1. CoCuAg₈ (Cmmm): PET-OMat-S (machine-learned potential) (remark: not the ground state) unit cell volume (20 atoms) 331.6 Å³
2. ZrO2 (Pca21): HSE06 unit-cell volume (Z = 4) 135.5 Å³
3. Ge₅P₁₂Se₅ (Pm): r2SCAN+rVV10 cell volume (44 atoms) 971.1 Å³
4. VCrN (P-31m): r2SCAN conventional cell volume (Z = 6) 177.9 Å³